| Compound | Space group | Case | Functional | Remark | Result |
|---|---|---|---|---|---|
| LaRhAsO | P4/nmm | - | r2SCAN | - | real part of the dielectric constant at a wavelength of 633 nm 12; imaginary dielectric function ε2(633 nm) 5.7 |
| BaSrY4O8 | Pmc21 | - | r2SCAN | - | B0 124 GPa |
| Ga5As3Se3 | Pmm2 | As_i center | r²SCAN+rVV10 with HSE06 band edges | further charges may be stable | (+/0) defect level above the top of the valence band 0.80 eV; (+/0) defect level below the bottom of the conduction band 0.67 eV |
| BaBi | P63/mmc | - | r²SCAN+rVV10 | - | ΔHf -1.07 eV/atom |
| Rh2AgZn3 | P4/mmm | - | r2SCAN | - | unscreened plasma energy of the conduction electrons 5.32 eV; lowest bare plasma energy over all polarisations 4.62 eV; ħω of the lowest plasmon 12.40 eV; LSPR quality factor −ε′/ε″ (λ = 633 nm) 0.21; solar-weighted absorptance of an optically thick sample 40 %; VLT (10 nm film) 26 % |
| Y3ScO6 | Ia-3 | V_O center | r²SCAN with HSE06 band edges | - | 0–0 transition energy for hole capture starting from charge state +1 3.05 eV; lattice reorganization energy λ (h⁺ capture, initial q = +1) 0.92 eV; mean energy of the phonons coupled to hole capture by a centre of charge +1 51 meV; lower limit of the Huang-Rhys parameter for hole capture at q = +1 17.9; classical hole capture barrier from the configuration coordinate diagram (initial charge +1) 1.23 eV; peak photon energy emitted if hole capture by the +1 charge state is radiative 2.13 eV |
| Au2Ga on a silicon (110) substrate | - | - | r2SCAN | - | areal energy density of the interface 0.35 J/m² |
| LaAg4Sn | F-43m | 119Sn Mössbauer resonance | r2SCAN | - | Sn isomer shift δ (vs. CaSnO3 or SnO2) 2.39 mm/s; Mössbauer quadrupole splitting of tin 0.00 mm/s |